Within r2SCAN with HSE06 band edges, a F dopant on an O site in Ca4P6O19 (#2) (2i site, fractional coordinates 0.18, 0.97, 0.44, growth regime where this defect forms most readily) is found to have a formation energy (E_F = E_g/2) of 1.09 eV.
A vacant Se site in Ag2Ga2TeSe3 (#5) (Wyckoff position 4c at (0.25, 0.23, 0.29), growth conditions giving the defect its lowest formation energy) was studied in r2SCAN+rVV10 with HSE06 band edges, where its formation energy (E_F = E_g/2) equals 1.55 eV.
Within r2SCAN with HSE06 band edges, a vacant Ti site in Ag2Ti4O9 (#12) (4i site, fractional coordinates 0.3, 0, 0.61, in equilibrium with the competing phases the host would decompose into) is found to have a formation energy (E_F = E_g/2) of -0.56 eV.
Within r2SCAN with HSE06 band edges, a F dopant on an O site in orthorhombic yttrium tungstate (8d site (0.24, 0.18, 0.48), growth conditions most favorable to the defect) is found to have a formation energy (E_F = E_g/2) of 1.15 eV.
Within r2SCAN with HSE06 band edges, a N dopant on a S site in SrMg2S3 (#164) (2d position, fractional coordinates 1/3, 2/3, 0.8, growth conditions that best promote this defect) is found to have a formation energy (E_F = E_g/2) of 1.77 eV.
A vacant Si site in Cu2BeSiS4 (#121) (at the allowed chemical potentials that minimize its formation energy) was studied in r2SCAN with HSE06 band edges (remark: further charges may be stable), where its formation energy (E_F = E_g/2) equals 3.16 eV.
Within r2SCAN+rVV10 with HSE06 band edges, a vacant Cl site in C3H4BN2Cl3 (#2) (2i site, fractional coordinates 0.26, 0.25, 0.94, in equilibrium with the competing phases the host would decompose into) is found to have a formation energy (E_F = E_g/2) of 2.58 eV.
F on O's site in SiO2 (Cc) (site 4a at 0.44 0.44 0.02, in the growth that favours it most) was studied in r2SCAN with HSE06 band edges, where its formation energy (E_F = E_g/2) equals 1.06 eV.
Within r2SCAN with HSE06 band edges, a vacant Pt site in pyrite-type platinum pernitride (in equilibrium with the competing phases the host would decompose into) (remark: further charges may be stable) is found to have a formation energy (E_F = E_g/2) of 3.99 eV.
Within r2SCAN+rVV10 with HSE06 band edges, a F dopant on a S site in Ag2SnSe2S (#36) (at the allowed chemical potentials that minimize its formation energy) is found to have a formation energy (E_F = E_g/2) of 1.19 eV.
Within r2SCAN with HSE06 band edges, Zr on Lu's site in M-type LuTaO4 (C2/c) (in the growth that favours it most) is found to have a formation energy (E_F = E_g/2) of -1.17 eV.
C on N's site in InN (F-43m) (in equilibrium with the phases into which the crystal would decompose) was studied in r2SCAN with HSE06 band edges (remark: further charges may be stable), where its formation energy (E_F = E_g/2) equals 3.01 eV.
Within r2SCAN with HSE06 band edges, a vacant O site in YCo3O6 (#12) (8j, frac. coords. 0.23 0.33 0.69, atomic μ fixed by the host's decomposition phases) is found to have a formation energy (E_F = E_g/2) of 3.17 eV.
Within r2SCAN+rVV10 with HSE06 band edges, Li on Mg's site in Mg2TeSe (P3m1) (site 1a at 0 0 0, in the growth that favours it most) (remark: further charges may be stable) is found to have a formation energy (E_F = E_g/2) of 0.29 eV.
C on O's site in O1-NiO2 (P-3m1) (in equilibrium with the phases into which the crystal would decompose) was studied in r2SCAN+rVV10 with HSE06 band edges (remark: further charges may be stable), where its formation energy (E_F = E_g/2) equals 9.75 eV.
Within r2SCAN+rVV10 with HSE06 band edges, As on Se's site in K3NbSe4 (Pnma) (site 4c at 0.48 0.25 0.08, in the growth that favours it most) (remark: further charges may be stable) is found to have a formation energy (E_F = E_g/2) of 1.11 eV.
Within r2SCAN with HSE06 band edges, a Cl dopant on an O site in bixbyite yttrium(III) oxide (at the allowed chemical potentials that minimize its formation energy) (remark: further charges may be stable) is found to have a formation energy (E_F = E_g/2) of 0.01 eV.
F on O's site in rutile SnO2 (P42/mnm) (in the growth that favours it most) was studied in r2SCAN with HSE06 band edges (remark: further charges may be stable), where its formation energy (E_F = E_g/2) equals -1.00 eV.
Within r2SCAN with HSE06 band edges, a P dopant on a Si site in Ca4Si2O7F2 (#14) (4e position (0.35, 0.69, 0.88), grown under conditions most conducive to this defect) is found to have a formation energy (E_F = E_g/2) of -0.22 eV.
Within r2SCAN+rVV10 with HSE06 band edges, a Si dopant on an Al site in DyAl3Cl12 (#151) (Wyckoff position 6c at (0.03, 0.44, 0.27), growth conditions giving the defect its lowest formation energy) (remark: further charges may be stable) is found to have a formation energy (E_F = E_g/2) of 0.67 eV.
Within r2SCAN with HSE06 band edges, Y on Sr's site in Sr4Cu2O7 (P21/c) (site 4e at 0.29 0.22 0.21, in equilibrium with the phases into which the crystal would decompose) (remark: further charges may be stable) is found to have a formation energy (E_F = E_g/2) of 0.12 eV.
Dy on Zn's site in ZnSiAsP (Cc) (in the growth that favours it most) was studied in r2SCAN with HSE06 band edges, where its formation energy (E_F = E_g/2) equals 2.60 eV.
Within r2SCAN with HSE06 band edges, a Sb dopant on a Sn site in La2SnS5 (#55) (at the allowed chemical potentials that minimize its formation energy) is found to have a formation energy (E_F = E_g/2) of 0.09 eV.
Interstitial H in NaY(PO4)F (C2/m) (in the growth that favours it most) was studied in r2SCAN with HSE06 band edges, where its formation energy (E_F = E_g/2) equals 1.71 eV.
Within r2SCAN with HSE06 band edges, S on Ga's site in monoclinic Ga2S3 (Cc) (site 4a at 0 0.07 0, in the growth that favours it most) (remark: further charges may be stable) is found to have a formation energy (E_F = E_g/2) of 1.52 eV.
Within r2SCAN with HSE06 band edges, a Ti dopant on a Ta site in lithiowodginite (LiTa3O8) (8f position, fractional coordinates 0.24, 0.09, 0.75, synthesis conditions most favouring the defect) is found to have a formation energy (E_F = E_g/2) of 0.47 eV.
A Zn dopant on a Ge site in α-germanium monotelluride (#160) (at the allowed chemical potentials that minimize its formation energy) was studied in r2SCAN+rVV10 with HSE06 band edges (remark: further charges may be stable), where its formation energy (E_F = E_g/2) equals 0.62 eV.
Within r2SCAN with HSE06 band edges, a K dopant on a Ba site in Ba2InO3F (#129) (Wyckoff position 2c at (0.25, 0.25, 0.38), growth conditions giving the defect its lowest formation energy) (remark: further charges may be stable) is found to have a formation energy (E_F = E_g/2) of -0.05 eV.
Within r2SCAN+rVV10 with HSE06 band edges, a vacant O site in alpha-stannous oxide (at the allowed chemical potentials that minimize its formation energy) (remark: further charges may be stable) is found to have a formation energy (E_F = E_g/2) of 1.43 eV.
Within r2SCAN with HSE06 band edges, a Ba dopant on a K site in K2TeO3 (potassium tellurite) (#147) (Wyck. 1a, frac. coords. 0 0 0, most defect-favoring growth limit) (remark: further charges may be stable) is found to have a formation energy (E_F = E_g/2) of 0.08 eV.
Within r2SCAN with HSE06 band edges, Co on Mg's site in Mg2SeS (R-3m) (in the growth that favours it most) is found to have a formation energy (E_F = E_g/2) of 0.62 eV.
A F dopant on a Te site in Cu2HgSiTe3S (#8) (Wyck. 2a, frac. coords. 0.64 0 0.19, most defect-favoring growth limit) was studied in r2SCAN+rVV10 with HSE06 band edges (remark: further charges may be stable), where its formation energy (E_F = E_g/2) equals 1.37 eV.